Computed values

orthorhombic LuTaGe$_{4}$ [Amm2, orthorhombic]
functional: DFT (PBEsol)
remark: doubtful: it relaxed to a cell whose proportions differ from the given one's by over 8%
minimum optical phonon frequency ω$_{min}$ at the Γ point (imaginary modes negative): 79.09 1/cm

tetragonal CaAgIn$_{6}$ [P4/mmm, tetragonal]
functional: r2SCAN meta-GGA
Drude plasma energy ħΩ_p: 5.04 eV
Fermi-surface rms average of v$_{F}$: 8.77 ×10⁵ m/s
product of electrical resistivity ρ and carrier mean free path λ: 18.2 ×10⁻¹⁶ Ω m²
plasma frequency along the direction where it is lowest: 4.61 eV
plasma frequency along the direction where it is highest: 5.24 eV
resistivity × MFP along the best axis: 17.3 ×10⁻¹⁶ Ω m²